First-principles data

## Sr$_{4}$CuIn$_{3}$ intermetallic [Pmm2, No. 25]
DFT-r2SCAN results
CIELAB lightness L*: 74
redness (a*): 5
b* (CIELAB color): -1
C*$_{ab}$: 5

## Ti$_{4}$AlGe$_{6}$Si [I-4m2, No. 119]
DFT-r2SCAN results
CIELAB lightness L*: 78
redness (a*): -1
b* (CIELAB color): 0.00
C*$_{ab}$: 1